## RbLi₂BiCl₆ [R3̄]
r²SCAN+rVV10 results
energy separation between the two highest valence bands: 0.68 eV